DFT results

SrNdAl3O7 in Cmm2 / DFT-r2SCAN / volume per atom: 13.3 Å³/atom